Task: estimate the r²SCAN result for monoclinic Ir3Fe2 (No. 12) (spin spiral with a rotation angle of 120°).
Answer: magnetization M 0.00 Bohr magnetons per atom

Q: What does r²SCAN give for GdCu2 (Imma)?
A: The magnetization M is 0.00 Bohr magnetons per atom.

Q: What does HSE give for tetragonal Fe2YGe2 (No. 139) (remark: doubtful: the run may have ended in a false, metastable or unconverged electronic or spin state)?
A: The magnetization M is 0.46 Bohr magnetons per atom.

Q: What does r²SCAN give for tetragonal Ni3FeCa2P4 (No. 115)?
A: The magnetization M is 0.00 Bohr magnetons per atom.